Simulation summary

r2SCAN+rVV10 run on C14H18Cl4MoN2 (space group C2/m) finished: shortest H–C bond length = 1.08 Å, shortest N–C bond length = 1.34 Å, d_NN(C–C) = 1.38 Å, shortest N–Mo bond length = 2.19 Å, shortest Mo–Cl bond length = 2.35 Å